Cd3 Mg1 Se4 in I-42m | HSE06 | lowest q = 0 optical phonon frequency ν_opt (minus sign if imaginary) 51.15 cm^-1
Co3 Ni1 Rh2 in C2/m, under uniaxial strain of -1% in the [001] direction | PBEsol | lowest q = 0 optical phonon frequency ν_opt (minus sign if imaginary) 128.5 cm^-1
Ag2 Hg1 Pb1 Se2 Te2 in Fmm2 | PBEsol (remark: metallic, and in good metals electrons carry most of the heat; the lattice part leaves out scattering by electrons, so may be too high) | lowest q = 0 optical phonon frequency ν_opt (minus sign if imaginary) 24.88 cm^-1 | directionally averaged lattice thermal conductivity κL at 300 K 0.867 W/m-K | direction-averaged lattice contribution to the thermal conductivity at 300 K with every element isotopically pure 0.869 W/m-K
Al2Te3 in I41md | PET-OMat-S (machine-learned potential) | lowest q = 0 optical phonon frequency ν_opt (minus sign if imaginary) 37.18 cm^-1
N2 V1 W1 in P-6 | PET-MAD-S 1.6 (machine-learned potential) | lowest q = 0 optical phonon frequency ν_opt (minus sign if imaginary) 154.9 cm^-1
Cd2Zn2Se3Te in Pm | r2SCAN | lowest q = 0 optical phonon frequency ν_opt (minus sign if imaginary) 34.65 cm^-1
Mo5 Nb6 Ni1 in Immm | SevenNet-0 (machine-learned potential) | lowest q = 0 optical phonon frequency ν_opt (minus sign if imaginary) 54.26 cm^-1
Hf1 O4 Ta2 in I41/amd | PBEsol | lowest q = 0 optical phonon frequency ν_opt (minus sign if imaginary) -216.6 cm^-1